First-principles data

Th2IrCl2 (space group P-3m1) | HSE06+D3 | cell volume V (5 atoms) 134.6 Å³
SrAl (space group R-3m) | optB88-vdW | cell volume V (hexagonal axes, 12 atoms) 432.8 Å³
MoVTe2Se2 (space group P3m1) | rev-vdW-DF2 | cell volume V (Z = 1) 135.8 Å³ | volume per atom 22.63 Å³
CaHf5O11 (space group Cmcm) | r²SCAN | cell volume V 967.0 Å³ | number of atoms in the cell 68
MgFeO2 (space group P4/mmm) | GGA-PBE | cell volume V 41.10 Å³ | number of atoms in the cell 4
Ga4AlP3As2 (space group R3m) | MACE-MPA-0 (machine-learned potential) | cell volume V (hexagonal axes) 656.7 Å³ | number of formula units Z 3
PrGa4 (space group Imma) | r²SCAN | cell volume V (Z = 4) 400.2 Å³ | volume per atom 20.01 Å³
Zr2MnRh (space group P4/mmm) | MACE-MPA-0 (machine-learned potential) | cell volume V 67.77 Å³ | number of formula units Z 1 | volume per atom 16.94 Å³
AgAlSSe (space group Cc) | GGA-PBE | cell volume V 373.6 Å³ | number of atoms in the cell 16
TiMo6 (space group Fmmm) | SevenNet-l3i5 (machine-learned potential) | cell volume V (28 atoms) 446.6 Å³
RbKHgTe (space group F-43m) | LDA | cell volume V (16 atoms) 536.8 Å³ | volume per atom 33.55 Å³
Zn5(NH3)2(NO3)2(OH)8 (space group C2/m) | r²SCAN+rVV10 | cell volume V 683.8 Å³ | number of formula units Z 2 | volume per atom 9.240 Å³